crystal  symmetry  method  result
CdAg  #129  vdW-DF3-opt1  conventional cell volume (Z = 2) 74.34 Å³
PtAu₃Pd₂Cu₆  #107  r2SCAN  unit-cell volume 334.1 Å³; number of formula units Z 2
Cr3Si  Pm-3n  PBE  unit cell volume 91.92 Å³; number of formula units Z 2
Hf₂Co₂Ir  #127  r2SCAN  cell volume 151.3 Å³; number of formula units Z 2
ordered Ga₀.₂₅Al₀.₇₅P₀.₅Sb₀.₅  #8  PBEsol  unit cell volume 390.6 Å³; number of atoms in the cell 16
Mg₃Hg₃Zn₂Se₈  #35  LDA  volume of the conventional unit cell 823.0 Å³; number of formula units Z 2
Sc₆Ni₁₆Al₇  #225  r2SCAN  conventional cell volume 1572 Å³; number of atoms in the cell 116
ZrW₂MoN₄  #156  PBEsol  conventional cell volume 82.55 Å³; number of formula units Z 1
ordered In₀.₂₅Ga₀.₅Al₀.₂₅P  #111  r2SCAN-L  volume of the conventional unit cell 172.6 Å³; number of atoms in the cell 8; volume per atom 21.58 Å³
Ca₂LaTaO₆  #7  r2SCAN  cell volume V 272.6 Å³; number of atoms in the cell 20
Bi2O2Se  I4/mmm  r2SCAN  cell volume V (10 atoms) 186.1 Å³
ordered Hf₀.₅Ti₀.₅Si  #38  rev-vdW-DF2  volume of the unit cell 127.6 Å³; number of atoms in the cell 8
Pt₂AgIn  #123  r2SCAN  unit-cell volume 66.68 Å³; number of formula units Z 1
Cu3BeI5  P1  r2SCAN+rVV10  cell volume V 504.4 Å³; number of formula units Z 2; volume per atom 28.02 Å³
LaSc₅Zn₄  #123  PBEsol  volume of the unit cell 201.1 Å³; number of formula units Z 1
LiAlC₄N₄  #215  PET-OMAD-S+D3(BJ) (machine-learned potential)  volume of the unit cell (Z = 1) 204.3 Å³
Zr₃Mo  #71  PET-MAD-S 1.6 (machine-learned potential)  unit cell volume 170.0 Å³; number of atoms in the cell 8
HfO₂  #31  MS1  cell volume (Z = 2) 66.30 Å³
tetradymite-type Sb2SeTe2  R-3m  PBE+D3(BJ)  cell volume V (hexagonal axes) 442.6 Å³; number of formula units Z 3
NbSe₂F  #38  PBE  volume of the unit cell 449.1 Å³; number of atoms in the cell 16
ScNbGe  P4/nmm  r2SCAN  unit cell volume (Z = 2) 114.1 Å³
Na₆AsPO₈  #195  PBEsol  conventional cell volume (Z = 1) 215.7 Å³; volume per atom 13.48 Å³
Pb₄CdS₅  #71  r2SCAN  volume of the unit cell 507.9 Å³; number of atoms in the cell 20; volume per atom 25.39 Å³
ordered KCl₀.₅Br₀.₅  #12  r2SCAN  conventional cell volume (16 atoms) 536.4 Å³